Simulation summary

formula  space group  system  method  average electron effective mass [m₀]
tetragonal ordered Cs0.5Rb0.5InBr4  I-4, tetragonal  -  r2SCAN+rVV10  0.55
monoclinic CoO8S2  C2/m, monoclinic  -  r2SCAN+U+rVV10  17.00
tetragonal Ca8Co3O28Si8Zn  P-4, tetragonal  -  r2SCAN+U  0.50
Na2TlGaBr4  P2/m  -  r2SCAN+rVV10  0.60
orthorhombic Bi3TaO7 (bismuth tantalum oxide)  C2221, orthorhombic  -  r2SCAN meta-GGA  0.71
Ba2(O2)F2  P21/c  -  r2SCAN meta-GGA  1.10
SrGeF  R-3m  +4.5% shear strain between [1-100] and [11-20]  r2SCAN meta-GGA  0.09
monoclinic C10H12Se4  P21/c, monoclinic  -  r2SCAN+rVV10  2.20
orthorhombic CK3MgO7P  Pmmn, orthorhombic  -  r2SCAN meta-GGA  0.60
BaTi10O20  P-1  -  r2SCAN+U  5.90
orthorhombic ordered SrZr0.25Ti0.75O3  Pmmm, orthorhombic  -  r2SCAN meta-GGA  0.85
K2LiPaS4  P2/m  -  r2SCAN+rVV10  11.00
triclinic C26H40P2  P-1, triclinic  -  r2SCAN+rVV10  4.20
monoclinic CsDy(C2O4)(SO4)·H2O  P21/c, monoclinic  -  r2SCAN+rVV10  21.00
orthorhombic K2BeS2 (potassium beryllium sulfide)  Ibam, orthorhombic  -  r2SCAN meta-GGA  0.37
triclinic B2H2In2O18P4Rb2  P-1, triclinic  -  r2SCAN meta-GGA  0.62